DFT results

With r²SCAN, we obtain for Au₃CuS₂ [C2/c, No. 15] a first-step O₂ uptake by mass of 8.9 %.